r²SCAN gives Mn7RuN8 in Fmmm (dopants on nearby sites) (remark: not the ground state; doubtful) an interaction energy of the pair (negative for attraction) of -0.023 eV.